At the r2SCAN+rVV10 level, monoclinic Hf3WS6Se2 (C2/m) shows a mean distance from the W site to its 6 nearest neighbours of 2.464 Å.